DFT results

At the r2SCAN+rVV10 level, AlVTe2O8 (P2_1/c) shows a unit-cell volume of 608.2 Å³ and a number of atoms in the cell of 48. At the RPBE level, Ru4GeSi3 (Pm) shows a volume of the unit cell (8 atoms) of 114.7 Å³. According to optB86b-vdW, SnSiP (P-3m1) has a unit cell volume of 270.2 Å³ and a number of atoms in the cell of 12. At the TPSS level, TaW2Mo5 (P42/mmc) shows a unit cell volume of 254.3 Å³ and a number of formula units Z of 2. At the r²SCAN level, MgPd5Hg2 (Cmmm) shows a unit cell volume (16 atoms) of 260.6 Å³. According to HSE, inverse Heusler Co2NiGa has a unit cell volume (16 atoms) of 193.8 Å³. According to revPBE+D3(BJ), Ag2ClBr (R-3m) has a cell volume (hexagonal axes) of 265.9 Å³ and a number of formula units Z of 3. According to r²SCAN, Ba4ZrTaRu2O12 (R-3m) has a volume of the unit cell (hexagonal axes) of 858.9 Å³ and a number of atoms in the cell of 60.